DFT results

Compound & Space group & System & Method & Remark & Result \\
\hline
ordered InAs$_{0.2}$Sb$_{0.8}$ & No. 82 & - & r2SCAN & - & formation energy -0.27 eV atom⁻¹ \\
B$_{3}$GeO$_{7}$Rb & No. 33 & - & r2SCAN & - & refractive index for light polarized along the a axis 1.556; n (E ∥ b) 1.563; n$_{c}$ 1.593 \\
BaCdSiTe$_{4}$ & No. 23 & - & HSE06 & - & computed bandgap energy 1.35 eV \\
Y4Ga5Ge2 & P2/m & - & r2SCAN & - & unscreened Drude plasma energy 3.88 eV; unscreened plasma energy (minimum over polarisation directions) 3.62 eV; lowest plasmon excitation energy 14.19 eV; opaque-surface solar absorptance α$_{sol}$ 44 %; light transmittance τ$_{v}$ of a 10 nm layer 27 %; hyperbolic spectral bandwidth Δ(ħω) 0.00 eV \\
Rb2KMnO4 & Imm2 & - & HSE06 & - & computed bandgap energy 3.60 eV \\
AsCs$_{2}$PSr$_{2}$ & No. 99 & -1.5% (001) biaxial strain & r2SCAN & - & strain-induced change in total energy 2.198 meV per atom; mean in-plane stress σ$_{∥}$ (positive = tensile) -0.546 GPa \\
Ba$_{2}$NiPt & No. 160 & - & r2SCAN+rVV10 & - & reflectance at a wavelength of 450 nm 41 %; reflectance at a wavelength of 550 nm 43 %; reflectance at a wavelength of 633 nm 41 %; reflectance at a wavelength of 650 nm 42 % \\
Cu$_{3}$Ni$_{5}$ & No. 166 & - & r2SCAN & - & stiffness matrix element C$_{11}$ 347 GPa; stiffness matrix element C$_{12}$ 141 GPa; stiffness matrix element C$_{13}$ 114 GPa; stiffness matrix element C$_{33}$ 366 GPa; stiffness matrix element C$_{44}$ 68.6 GPa; stiffness matrix element C$_{14}$ 36.7 GPa \\
MnTiF6 & Fm-3m & (110) surface, ending in 2 F over MnTiF2, from the bulk band edges & HSE06 & - & surface IP 8.44 eV \\
CuAg8 & I4/mmm & - & r2SCAN & - & Cu 3d orbital occupancy per atom 9.8; Cu 3d-band center vs. E$_{F}$ (occupied states) -2.54 eV; Ag 4d orbital occupancy per atom 9.9; Ag 4d-band center vs. E$_{F}$ (occupied states) -4.81 eV \\
Hf$_{2}$Lu$_{2}$O$_{7}$ & No. 12 & - & r2SCAN & - & Bader volume averaged over Lu sites 12.8 Å3; Bader volume averaged over Hf sites 11.6 Å3; Bader volume averaged over O sites 17.6 Å3 \\
Sr3Mg4Ga4 & Immm & - & r2SCAN & - & principal component of the electric field gradient at the magnesium site -0.47 ×10²¹ V/m²; EFG asymmetry parameter η at the Mg site 0.43; absolute value of eQV_zz/h at the magnesium nucleus 2.25 MHz; highest zero-field quadrupole resonance frequency of the Mg nuclei 0.652 MHz \\
InPd$_{6}$Y$_{12}$ & No. 204 & - & r2SCAN & - & formation energy -0.66 eV atom⁻¹ \\
F$_{8}$Li$_{2}$NaTi & No. 10 & - & r2SCAN & - & principal component of the electric field gradient at the sodium site -0.91 ×10²¹ V/m²; EFG asymmetry parameter η at the Na site 0.47; absolute value of eQV_zz/h at the sodium nucleus 2.29 MHz; highest zero-field quadrupole resonance frequency of the Na nuclei 1.18 MHz; principal component of the electric field gradient at the lithium site 0.058 ×10²¹ V/m²; EFG asymmetry parameter η at the Li site 0.30 \\
Hf3B4 & Immm & - & r2SCAN & without LO-TO splitting & ω$_{max}$(Γ) 732 1/cm \\
BaO$_{5}$Tb$_{2}$Zn & No. 62 & - & r2SCAN & - & vibrational Helmholtz energy A$_{vib}$ at 50 K 50 meV per atom; vibrational Helmholtz energy A$_{vib}$ at 100 K 48 meV per atom; vibrational Helmholtz energy A$_{vib}$ at 200 K 35 meV per atom; vibrational Helmholtz energy A$_{vib}$ at 298 K 14 meV per atom; vibrational Helmholtz energy A$_{vib}$ at 600 K -92 meV per atom; vibrational Helmholtz energy A$_{vib}$ at 1000 K -289 meV per atom \\
ordered Sr$_{0.25}$Ca$_{0.75}$Au & No. 123 & - & r2SCAN & - & unscreened Drude plasma energy 6.10 eV; lowest plasmon excitation energy 10.75 eV; plasmonic figure of merit −ε′/ε″ at 633 nm 1.1; opaque-surface solar absorptance α$_{sol}$ 33 %; light transmittance τ$_{v}$ of a 10 nm layer 61 %; hyperbolic spectral bandwidth Δ(ħω) 0.00 eV \\
Ag2CdSiSe2S2 & Fmm2 & - & HSE06 + SOC & - & ratio of a-axis electrical conductivity to relaxation time at 900 K without doping 0.00055 ×10¹⁸ per Ω m s; undoped electrical conductivity over relaxation time along the b axis at 900 K 0.00047 ×10¹⁸ per Ω m s; σ$_{cc}$/τ at zero doping and T = 900 K 0.00034 ×10¹⁸ per Ω m s \\
amorphous HfO$_{2}$–Ir$_{3}$Ta interface & - & - & r2SCAN with HSE06 band edges & a learned potential made the glass; doubtful & Schottky barrier Φ$_{p}$ 3.476 eV \\
BaZn3Si & P4/nmm & - & SevenNet-0 (machine-learned potential) & doubtful: it relaxed to a cell whose proportions differ from the given one's by over 8% & formation energy -0.25 eV atom⁻¹ \\
Ag2ZnO2 & P43212 & - & r2SCAN shifted to the HSE06 gap & - & computed absorption threshold measured from the band-gap energy 0.97 eV; photon energy hν at the 10 per micron onset of direct absorption 2.90 eV; direct absorption coefficient at 589 nm 0.59 per μm; maximum theoretical PV efficiency for a 0.5-micrometer-thick absorber (direct absorption only) 12.1 % \\
Br$_{2}$F$_{16}$Sb$_{3}$ & No. 15 & - & r2SCAN+rVV10 & - & VBM offset between the two spin channels 0.22 eV; opposite-spin conduction band edge above the CBM 2.48 eV \\
CsO$_{12}$P$_{4}$Pr & No. 4 & - & r2SCAN & - & Bader volume averaged over Cs sites 38.0 Å3; Bader volume averaged over Pr sites 16.8 Å3; Bader volume averaged over P sites 2.9 Å3; Bader volume averaged over O sites 17.0 Å3 \\
Cd5Te4Se & P3m1 & - & r2SCAN + SOC & The undoped crystal's own electrons and holes change the coefficient by 10 μV/K or more up to 10¹⁹ per cm³ at 900 K, and the second set's often at heavier doping and lower temperature too. Those values hang on the gap, and on giving electrons and holes the same relaxation time. r2SCAN usually makes a gap too narrow. HSE06 gives these bands a gap of 0.89 eV & intrinsic carrier concentration at room temperature 5.3e+13 cm⁻³; intrinsic carrier concentration at 600 K 4e+16 cm⁻³; intrinsic carrier concentration at 900 K 5.2e+17 cm⁻³ \\